orthorhombic O5 Sc2 Ti1 (space group Pnma, no. 62) / HSE06 / magnetic moment per formula unit 0.00 μB
orthorhombic N4 Ta2 Th1 (space group Cmcm, no. 63) / r²SCAN / total magnetic moment per formula unit 0.00 μB
orthorhombic Cu2 F7 K1 (space group Immm, no. 71) / r²SCAN / total magnetization 0.00 μB per formula unit
monoclinic Ag6 Rb1 Sb3 (space group Cm, no. 8) / PBEsol / magnetic moment per formula unit 0.00 μB
rhombohedral C2 Sc5 (space group R-3m, no. 166) / r²SCAN (remark: the magnetic order is undecided) / magnetic moment per formula unit 1.01 μB
BaCu2Te2 (space group I4/mmm) / r²SCAN+rVV10 / magnetic moment per formula unit 0.00 μB
Sc2InSe (space group P63/mmc) / r²SCAN / total spin moment per formula unit 0.00 μB
tetragonal Au4 Ni1 Pt5 (space group P4/mmm, no. 123) / BEEF-vdW (remark: another spin order may be lower) / total spin moment 1.61 μB per formula unit